Calculated properties

VMoCr2N4 (#187), point defect Al_Cr, 12.5% Al by r²SCAN (remark: doubtful) -> spin polarization near the Fermi level -13.58 %, max. atomic spin moment ms 2.400 μ_B
Fe3CoP4 (Pm), Ni substituting for Co, 1 in 4 by r²SCAN (remark: doubtful: the average over energy may be far from the value at the Fermi level itself, and can even change the other way) -> spin polarization near the Fermi level 20.54 %